First-principles data

When cubic TiAgIrAl (F4̄3m) is calculated with PET-OMAD-S (machine-learned potential), the unit cell volume is 238.7 Å³, the number of formula units Z is 4 and the volume per atom is 14.92 Å³.

We ran optB86b-vdW on Pr3Ga3Ge2O10S3 (P-62c) and found that its volume of the unit cell (Z = 2) is 654.8 Å³ and its volume per atom is 15.59 Å³.

We ran HSE12s on cubic MnCuCoAl (F4̄3m) and found that its unit cell volume is 220.0 Å³ and its number of formula units Z is 4.

When Sb3GaAlN5 (R3m) is calculated with DFT (PBEsol), the cell volume V (hexagonal axes, 30 atoms) is 439.8 Å³ and the volume per atom is 14.66 Å³.

We ran DFT (PBEsol) on rhombohedral B₁₃N₂ (R3̄m) and found that its unit-cell volume (hexagonal axes, 45 atoms) is 320.1 Å³ and its volume per atom is 7.114 Å³.

When Ta2WMoS8 (Pmm2) is calculated with DFT-LDA, the volume of the unit cell is 210.6 Å³ and the number of atoms in the cell is 12.

When rhombohedral GeAs₂Te₄ (R3̄m) is calculated with rVV10, the unit-cell volume (hexagonal axes) is 617.4 Å³ and the number of formula units Z is 3.

We ran PET-OMat-S (machine-learned potential) on Mg2SnS3 (P-3m1) and found that its volume of the conventional unit cell (Z = 1) is 121.8 Å³.

When NiNa2CuO4 (P2/m) is calculated with DFT (PBEsol), the unit cell volume is 80.64 Å³, the number of atoms in the cell is 8 and the volume per atom is 10.08 Å³.

We ran DFT (PBEsol) on tetragonal CdPbTe₂ (P4/mmm) and found that its cell volume V is 120.9 Å³ and its number of atoms in the cell is 4.

We ran HSE06 hybrid DFT on tetragonal Cs₂BaIrO₄ (I4̄m2) (remark: not the ground state) and found that its volume of the conventional unit cell (Z = 2) is 333.9 Å³.

When La2SnI2 (P-3m1) is calculated with HSE06+D3, the conventional cell volume (5 atoms) is 205.0 Å³.

When tetragonal HfZrSn₂O₈ (P4̄m2) is calculated with MACE-MPA-0 (machine-learned potential), the unit cell volume is 173.3 Å³ and the number of formula units Z is 1.

When trigonal Nb₆CN₂ (P3̄1m) is calculated with DFT-LDA, the volume of the unit cell is 119.0 Å³ and the number of atoms in the cell is 9.

When triclinic C₁₂H₁₄CdN₄O₆ (P1̄) is calculated with r²SCAN+rVV10, the conventional cell volume is 704.5 Å³ and the number of atoms in the cell is 74.

We ran r2SCAN meta-GGA on tetragonal Hf₄NbN₅ (I4/m) and found that its cell volume V is 229.0 Å³ and its number of atoms in the cell is 20.

We ran r2SCAN meta-GGA on triclinic LaFeSi₂ (P1̄) and found that its unit-cell volume is 148.0 Å³, its number of atoms in the cell is 8 and its volume per atom is 18.50 Å³.

When trigonal Cd₅HgS₆ (P31m) is calculated with r²SCAN+D3(BJ)-ATM, the unit cell volume is 302.5 Å³, the number of atoms in the cell is 12 and the volume per atom is 25.21 Å³.

When tetragonal MgSn₂S₃ (I4/mmm) is calculated with r2SCAN meta-GGA, the cell volume (12 atoms) is 280.0 Å³ and the volume per atom is 23.34 Å³.

We ran r2SCAN meta-GGA on cubic Cs₇LiSn₈ (Pa3̄) and found that its cell volume V is 3059 Å³, its number of formula units Z is 4 and its volume per atom is 47.79 Å³.

We ran MACE-MPA-0 (machine-learned potential) on rhombohedral UAu₂Sn (R3̄m) and found that its unit cell volume (hexagonal axes) is 265.2 Å³, its number of formula units Z is 3 and its volume per atom is 22.10 Å³.

We ran vdW-DF2 on tetragonal Rb₂Li₂OBr₂ (I4/mmm) and found that its cell volume is 360.3 Å³, its number of formula units Z is 2 and its volume per atom is 25.73 Å³.

When cubic Ga₄C (P4̄3m) is calculated with MS2, the unit cell volume is 79.37 Å³, the number of formula units Z is 1 and the volume per atom is 15.87 Å³.

We ran DFT (PBEsol) on trigonal TiO₂ (titanium dioxide) (P3₁21) and found that its cell volume is 177.2 Å³, its number of formula units Z is 3 and its volume per atom is 19.69 Å³.

When tetragonal V₂B (I4/mcm) is calculated with rMS-RPBEl, the cell volume is 126.5 Å³ and the number of formula units Z is 4.

We ran r2SCAN meta-GGA on monoclinic GeReO₄ (C2/m) and found that its unit cell volume (24 atoms) is 242.9 Å³.

When rhombohedral TaNb₄S₄ (R3m) is calculated with r2SCAN meta-GGA, the cell volume V (hexagonal axes) is 430.4 Å³, the number of atoms in the cell is 27 and the volume per atom is 15.94 Å³.

We ran r2SCAN meta-GGA on YPt (Pm-3m) and found that its cell volume V (Z = 1) is 42.22 Å³.

We ran r2SCAN meta-GGA on monoclinic Al₂Se₃ (aluminum selenide) (Cc) and found that its unit cell volume (20 atoms) is 507.0 Å³.

We ran DFT (PBEsol) on orthorhombic ordered MgSe₀.₁₂₅Te₀.₈₇₅ (Fmm2) and found that its cell volume is 2072 Å³ and its number of atoms in the cell is 64.

When orthorhombic V₅Au (Cmmm) is calculated with r2SCAN meta-GGA, the cell volume V (12 atoms) is 168.7 Å³ and the volume per atom is 14.06 Å³.

We ran HSE06 hybrid DFT on tetragonal Ca₃AgIn₂ (P4/mmm) and found that its conventional cell volume (Z = 1) is 167.8 Å³ and its volume per atom is 27.97 Å³.